CaY2Bi2 (P4/mbm) was studied in r2SCAN+rVV10, where its solar absorptivity of the opaque material equals 57 %, its visible light transmission (VLT) through a 10 nm film equals 36 %, its spectral extent of optical hyperbolicity equals 0.00 eV and its mean ε2 over 800–2500 nm (interband only, no Drude term) equals 19.
NpOS (P4/nmm) was studied in DFT-r2SCAN, where its solar absorptivity of the opaque material equals 69 %, its visible light transmission (VLT) through a 10 nm film equals 52 % and its mean ε2 over 800–2500 nm (interband only, no Drude term) equals 5.3.
La4Bi2AsP (P2/m) was studied in r2SCAN+rVV10, where its solar absorptivity of the opaque material equals 63 %, its visible light transmission (VLT) through a 10 nm film equals 45 %, its spectral extent of optical hyperbolicity equals 0.00 eV and its mean ε2 over 800–2500 nm (interband only, no Drude term) equals 11.